Calculations on La2FeO4 (Fmmm) with MACE-MPA-0 (machine-learned potential) (remark: not the ground state; doubtful) yield a unit-cell volume (Z = 4) of 395.1 Å³.
With r²SCAN, we obtain for CuTi4Se8 (F-43m) a conventional cell volume of 1132 Å³ and a number of atoms in the cell of 52.
Calculations on Ga₄AlP₄As (I4̄m2) with AM05 yield a unit cell volume of 414.3 Å³, a number of formula units Z of 2 and a volume per atom of 20.71 Å³.
Calculations on ZnMnCr₂F₈ (C2/m) with r2SCAN+U yield a conventional cell volume of 302.9 Å³ and a number of formula units Z of 2.
Calculations on Cr₂Nb₃WO₁₂ (I4₁md) with r2SCAN+U yield a cell volume of 802.8 Å³ and a number of formula units Z of 4.
Calculations on Cd₃Se₂Te (P3m1) with DFT-LDA yield a unit cell volume of 176.9 Å³ and a number of formula units Z of 1.
Calculations on La4AuAl3 (P4/mmm) with r²SCAN yield a conventional cell volume of 219.6 Å³ and a number of atoms in the cell of 8.
With SOGGA, we obtain for SrMoNO₂ (P4/mmm) a unit cell volume of 61.20 Å³ and a number of atoms in the cell of 5.
Calculations on Sc₂O (P3̄m1) with MS-PBEl yield a unit cell volume of 47.92 Å³, a number of atoms in the cell of 3 and a volume per atom of 15.97 Å³.
Calculations on Hg2Zn4TeSSe4 (C2) with r2SCAN+D4+SOC yield a volume of the unit cell (24 atoms) of 594.6 Å³.
Calculations on Co₂RuNi (Cmmm) with GGA-PBEsol yield a unit-cell volume of 89.40 Å³ and a number of atoms in the cell of 8.
Calculations on TaZrC (P3m1) with PET-OMat-S (machine-learned potential) yield a volume of the conventional unit cell (Z = 5) of 231.9 Å³.
Calculations on yttrium chloride (C2/m) with PET-OMAD-S+D3(BJ) (machine-learned potential) yield a cell volume (Z = 4) of 450.9 Å³ and a volume per atom of 28.18 Å³.
Calculations on hcp zinc with rSCAN yield a volume of the conventional unit cell of 29.10 Å³ and a number of atoms in the cell of 2.
With r²SCAN, we obtain for OsZn₂H₆ (R3̄) a unit cell volume (hexagonal axes) of 256.2 Å³, a number of formula units Z of 3 and a volume per atom of 9.490 Å³.
With r²SCAN, we obtain for LaCoAl (P4/nmm) a unit-cell volume (6 atoms) of 134.0 Å³ and a volume per atom of 22.34 Å³.
Calculations on CdMg2O3 (Cm) with CHGNet 0.3.0 (machine-learned potential) yield a volume of the unit cell of 332.7 Å³ and a number of atoms in the cell of 24.
Calculations on Hf₂Sn₂S₅Se₃ (Pm) with r2SCAN+D3(BJ) yield a unit cell volume of 289.2 Å³, a number of formula units Z of 1 and a volume per atom of 24.10 Å³.
With SevenNet-l3i5 (machine-learned potential), we obtain for Sr2YLuAg2Se6 (Cm) a cell volume (24 atoms) of 631.0 Å³.
Calculations on cubic tantalum carbide with DFT-LDA yield a unit cell volume of 86.00 Å³ and a number of formula units Z of 4.
Calculations on ScOsH₅ (Cmcm) with r²SCAN yield a cell volume of 215.9 Å³ and a number of atoms in the cell of 28.
With GGA-PBEsol, we obtain for wurtzite zinc sulfide a cell volume V (4 atoms) of 77.00 Å³.
Calculations on ZrVP (P4/nmm) with r²SCAN yield a volume of the conventional unit cell (6 atoms) of 92.16 Å³ and a volume per atom of 15.36 Å³.
With PET-OMAD-S (machine-learned potential), we obtain for Mo₂GaC MAX phase a conventional cell volume (Z = 2) of 104.1 Å³.
Calculations on Heusler MnCo₂Ga with r²SCAN yield a unit cell volume (Z = 4) of 182.7 Å³.
Calculations on K₂PrInI₆ (R3) with r2SCAN+rVV10 yield a volume of the conventional unit cell (hexagonal axes) of 1404 Å³ and a number of formula units Z of 3.
Calculations on Ta₄Nb₂MoWCo₄ (Amm2) with GGA-PBEsol yield a unit cell volume of 353.2 Å³ and a number of atoms in the cell of 24.
Calculations on Cd₂SeS (P4̄m2) with GGA-PBE yield a volume of the conventional unit cell of 111.6 Å³ and a number of atoms in the cell of 4.
Calculations on SrCaRu₂O₆ (C2/m) with GGA-PBEsol yield a conventional cell volume of 454.3 Å³ and a number of atoms in the cell of 40.
With PET-OMAD-S (machine-learned potential), we obtain for fluorite-type magnesium hydride a unit cell volume of 105.2 Å³, a number of atoms in the cell of 12 and a volume per atom of 8.764 Å³.
With r²SCAN, we obtain for ScF3 (Pm-3m) a unit cell volume (4 atoms) of 66.04 Å³.
With r2SCAN+rVV10, we obtain for Al₂Ge₄O₁₁ (P1̄) a unit cell volume of 172.6 Å³ and a number of atoms in the cell of 17.